DFT results

With r2SCAN+rVV10, we obtain for Se6TaTi2 (C2/m, No. 12) a nearest neighbours (Ti–Se) of 2.53 Å and a nearest neighbours (Ta–Se) of 2.57 Å. With r²SCAN, we obtain for AuRh2Si (P4/mmm, No. 123) a nearest neighbours (Rh–Si) of 2.45 Å and a nearest neighbours (Au–Au) of 2.86 Å. Calculations on K2Se4SiZn (Fddd, No. 70) with r2SCAN+rVV10 yield a nearest neighbours (Si–Se) of 2.28 Å, a nearest neighbours (Zn–Se) of 2.47 Å and a nearest neighbours (K–Se) of 3.39 Å. Calculations on Mn2PtZr3 (P4/mmm, No. 123) with r²SCAN yield a nearest neighbours (Zr–Mn) of 2.87 Å and a nearest neighbours (Zr–Pt) of 2.88 Å. With r2SCAN+rVV10, we obtain for ordered Cs0.375Rb0.625H (R-3m, No. 166) a nearest neighbours (Rb–H) of 2.97 Å and a nearest neighbours (Cs–H) of 3.10 Å. With r2SCAN+rVV10, we obtain for AgP2Se6Y (P-31c, No. 163) a nearest neighbours (P–Se) of 2.19 Å, a nearest neighbours (Y–Se) of 2.86 Å and a nearest neighbours (Ag–Se) of 2.90 Å. Calculations on Cs2WI6 (Fm-3m) with r2SCAN+U+rVV10 yield a nearest neighbours (W–I) of 2.78 Å and a nearest neighbours (Cs–I) of 4.06 Å. Calculations on Ag2InS3 (Fdd2, No. 43) with r²SCAN yield a nearest neighbours (Ag–S) of 2.46 Å and a nearest neighbours (In–S) of 2.46 Å. With r²SCAN, we obtain for Co6Ni5Rh (Cmmm, No. 65) a nearest neighbours (Ni–Ni) of 2.40 Å, a nearest neighbours (Co–Co) of 2.44 Å, a nearest neighbours (Co–Ni) of 2.46 Å and a nearest neighbours (Ni–Rh) of 2.50 Å. Calculations on SrBi2Ta2O9 (Aea2) with r²SCAN yield a nearest neighbours (Ta–O) of 1.89 Å, a nearest neighbours (Bi–O) of 2.16 Å and a nearest neighbours (Sr–O) of 2.66 Å. Calculations on Ba4O10Ti3 (I4/mmm, No. 139) with r²SCAN yield a nearest neighbours (Ti–O) of 1.93 Å and a nearest neighbours (Ba–O) of 2.75 Å. With r²SCAN, we obtain for Au6CaPd6 (Immm, No. 71) a nearest neighbours (Pd–Pd) of 2.68 Å, a nearest neighbours (Pd–Au) of 2.71 Å and a nearest neighbours (Ca–Au) of 3.10 Å. Calculations on BiCa2O4 (Pbam, No. 55) with r²SCAN yield a nearest neighbours (Bi–O) of 2.21 Å and a nearest neighbours (Ca–O) of 2.35 Å. Calculations on SrCeI4 (C2/c) with r2SCAN+U yield a nearest neighbours (Ce–I) of 3.34 Å and a nearest neighbours (Sr–I) of 3.36 Å. With r2SCAN+rVV10, we obtain for Tl2Cu2TiTe4 (C222) a nearest neighbours (Cu–Te) of 2.59 Å, a nearest neighbours (Ti–Te) of 2.61 Å and a nearest neighbours (Tl–Te) of 3.54 Å. Calculations on trigonal iron thiogallate with r2SCAN+rVV10 yield a nearest neighbours (Ga–S) of 2.20 Å and a nearest neighbours (Fe–S) of 2.46 Å. Calculations on CeCs2Se4Tl (P2/m, No. 10) with r2SCAN+rVV10 yield a nearest neighbours (Tl–Se) of 2.91 Å, a nearest neighbours (Ce–Se) of 2.93 Å and a nearest neighbours (Cs–Se) of 3.55 Å. With r2SCAN+rVV10, we obtain for AgBr4CdCs (P21/m, No. 11) a nearest neighbours (Cd–Br) of 2.56 Å, a nearest neighbours (Ag–Br) of 2.68 Å and a nearest neighbours (Cs–Br) of 3.52 Å. With r²SCAN, we obtain for GaHf2Zn (Amm2, No. 38) a nearest neighbours (Zn–Ga) of 2.53 Å, a nearest neighbours (Hf–Zn) of 2.80 Å and a nearest neighbours (Hf–Ga) of 2.81 Å. Calculations on Cu2PdTi2 (P4/nmm, No. 129) with r²SCAN yield a nearest neighbours (Cu–Cu) of 2.55 Å, a nearest neighbours (Ti–Cu) of 2.61 Å and a nearest neighbours (Ti–Pd) of 2.62 Å. With r²SCAN, we obtain for Ag3MgZn2 (Cmmm, No. 65) a nearest neighbours (Ag–Zn) of 2.70 Å and a nearest neighbours (Mg–Ag) of 2.77 Å. Calculations on sodium pentahydrogen bis(phosphate) (P21/c, No. 14) with r²SCAN yield a nearest neighbours (H–O) of 1.01 Å, a nearest neighbours (P–O) of 1.50 Å and a nearest neighbours (Na–O) of 2.33 Å. Calculations on IrNa3O8Sc3 (R-3m, No. 166) with r²SCAN yield a nearest neighbours (Ir–O) of 2.05 Å, a nearest neighbours (Sc–O) of 2.11 Å and a nearest neighbours (Na–O) of 2.41 Å. With r²SCAN, we obtain for Ag2GaGeLa (P4/nmm, No. 129) a nearest neighbours (Ag–Ge) of 2.53 Å, a nearest neighbours (Ag–Ga) of 2.61 Å and a nearest neighbours (La–Ge) of 3.30 Å.